Compound; Space group; System; Theory; Result; observed
orthorhombic Y₃Pt₂Au; No. 65; -; DFT (r2SCAN); states at Fermi level with spin-orbit coupling 0.59 per eV per atom; -
tetragonal MgZn₂MnS₄; No. 121; -; DFT (r2SCAN); "shear modulus 25.7 GPa; Young's modulus 68.5 GPa; Poisson ratio 0.33; density 3.36 g/cm³; hydrostatic bulk modulus 69.0 GPa; universal anisotropy index 0.93"; -
monoclinic Ca₂SiO₄ (calcium orthosilicate); No. 11; -; DFT (r2SCAN); "energy above hull 77 meV/atom; cohesive energy 6.14 eV/atom; density 3.15 g/cm³"; Ca2SiO4 (orthorhombic): density 2.97 g/cm³ (second of two orthorhombic forms listed)
monoclinic IrN₂ (iridium dinitride); No. 14; -0.5% [010] uniaxial strain; PET-OMat-S (machine-learned potential); volume 9.3 Å³ per atom; -